Compound & Symmetry & Theory & Result \\
\hline
Dy2S2ICl & Pmm2, orthorhombic & r2SCAN+rVV10 & hole mass (along a) 0.31 m_e; hole mass (along b) 1.6 m_e; hole mass (along c) 17 m_e \\
Sr2Ag2NiO2Se2 & I4/mmm, tetragonal & DFT (r2SCAN) & hole mass (in the ab plane) 0.63 m_e \\
OsIBr3 & Cc, monoclinic & r2SCAN+rVV10 & hole mass (at 3° from c) 1.8 m_e; hole mass (along b) 7.4 m_e; hole mass (at 3° from the normal to the bc plane) 14 m_e \\
K3NdSm2S6 & C2/m & r2SCAN+rVV10 & hole mass (along b) 0.69 m_e; hole mass (along a) 0.69 m_e; hole mass (normal to the ab plane) 3.4 m_e \\
CuRuF7 & Imma, orthorhombic & DFT (r2SCAN) & hole mass (along b) 2.9 m_e; hole mass (along a) 7.1 m_e; hole mass (along c) 7.6 m_e \\
Na2FeGeCl6 & P1 & r2SCAN+U & hole mass (at 5° from b) 3.5 m_e; hole mass (at 5° from [10−1]) 4.4 m_e; hole mass (at 4° from [1−11]) 46 m_e \\
KPdAlF6 & P312, trigonal & DFT (r2SCAN) & hole mass (in the ab plane) 28 m_e \\
Gd2GeO5 & Pnma, orthorhombic & DFT (r2SCAN) & hole mass (along b) 2.5 m_e; hole mass (along c) 5.5 m_e \\
NaBaPO4 & P3m1, trigonal & DFT (r2SCAN) & hole mass (in the ab plane) 2.0 m_e \\
TlVO2(TeO3) & Pna21, orthorhombic & DFT (r2SCAN) & hole mass (along b) 3.9 m_e; hole mass (along a) 4.0 m_e; hole mass (along c) 4.7 m_e \\
FrVI3 & P63/mmc, hexagonal & r2SCAN+U+rVV10 & hole mass (in the ab plane) 7.9 m_e; hole mass (along c) 2.7 m_e \\
CsVH2Br8 & P-1 & r2SCAN+rVV10 & hole mass (at 16° from [110]) 1.3 m_e; hole mass (at 24° from the normal to the bc plane) 2.7 m_e; hole mass (at 11° from c) 5.8 m_e \\